Calculated properties

Li2Rb2SiO4 (P-1, #2) by r2SCAN => cell volume (18 atoms) 255.6 Å³
Ga4CoN5 (P3m1, #156) by r2SCAN => volume of the conventional unit cell (Z = 1) 112.3 Å³, volume per atom 11.23 Å³
Li3Au (Fm-3m) by r2SCAN => volume of the unit cell (Z = 4) 245.0 Å³
CoTl3Na4O8 (R-3m, #166) by r2SCAN => cell volume (hexagonal axes, Z = 3) 597.6 Å³
Hf3CoGe2 (Pnma) by PET-OMat-S (machine-learned potential) => unit cell volume (24 atoms) 429.7 Å³
ZnNa2GeTe4 (I-4, #82) by HISS+SOC => conventional cell volume (Z = 2) 537.9 Å³
GaNiTi2 (P4/mmm, #123) by LDA => volume of the unit cell 54.18 Å³, number of atoms in the cell 4
Al5Cu2Zr (I4/mmm, #139) by r2SCAN => unit cell volume (16 atoms) 240.3 Å³, volume per atom 15.02 Å³
SnPdCe (P-62m, #189) by r2SCAN => unit cell volume 210.2 Å³, number of formula units Z 3
rutile SnO2 (P42/mnm, #136) by RPBE+D3 => volume of the unit cell 75.50 Å³, number of atoms in the cell 6
Zn2SnGeO6 (R3) by r2SCAN => volume of the conventional unit cell (hexagonal axes) 318.3 Å³, number of atoms in the cell 30
MoTiNb (I4mm, #107) by SevenNet-l3i5 (machine-learned potential) => unit cell volume (Z = 2) 99.92 Å³
InSH (P-6m2) by PET-OMat-S (machine-learned potential) => unit cell volume (3 atoms) 44.78 Å³
Na2MgSiSe4 (I-42m, #121) by HSE06 => volume of the unit cell (Z = 2) 440.8 Å³
Hf3WSe2Te6 (P3m1, #156) by rev-vdW-DF2 => unit cell volume 332.2 Å³, number of atoms in the cell 12
Ru2Y2Si2C (C2/m, #12) by r2SCAN => unit-cell volume (14 atoms) 234.8 Å³
SnRbSiH (P3m1, #156) by HSE06 => unit cell volume (Z = 1) 104.4 Å³, volume per atom 26.09 Å³
karrooite (MgTi2O5) (Cmcm) by vdW-DF-cx => unit cell volume (Z = 4) 364.2 Å³
wurtzite AlN by PBE+D3(BJ) => unit cell volume (4 atoms) 41.87 Å³, volume per atom 10.47 Å³
WNb2Ta3 (P21/m, #11) by r2SCAN => cell volume V 211.6 Å³, number of atoms in the cell 12
MgCd5S5Se (P3m1, #156) by PET-OMAD-S (machine-learned potential) => cell volume V 299.1 Å³, number of atoms in the cell 12
Cd3PI3 (Pm, #6) by r2SCANh => cell volume (Z = 1) 255.9 Å³
ZnGaON (Pmc21) by r2SCAN => cell volume 93.12 Å³, number of atoms in the cell 8
TlMo6Se8 (R-3) by r2SCAN => conventional cell volume (hexagonal axes, Z = 3) 1001 Å³
InSmBa2Se5 (Cmc21, #36) by MS2 => conventional cell volume 1093 Å³, number of formula units Z 4, volume per atom 30.37 Å³
VReFeO6 (P42nm, #102) by PBE+U => unit cell volume (Z = 2) 202.7 Å³
MnNbP (Pnma, #62) by r2SCAN => cell volume (12 atoms) 161.8 Å³, volume per atom 13.48 Å³
AgAl (P213) by optB86b-vdW => unit cell volume (Z = 4) 133.9 Å³
Ti2La3N6 (I4/mmm, #139) by PBE => cell volume (22 atoms) 322.3 Å³
HgHI (P1, #1) by r2SCAN+D3(BJ) => unit cell volume (Z = 2) 180.4 Å³
NiVSrAs2 (P4/nmm, #129) by r2SCAN => unit-cell volume 195.3 Å³, number of atoms in the cell 10
Mn15O20Br6 (Fm-3m) by r2SCAN+U => conventional cell volume 2232 Å³, number of formula units Z 4